* Mo3Cr3Si2 in R32: DFT-r2SCAN cell volume V (hexagonal axes, Z = 3) 311.9 Å³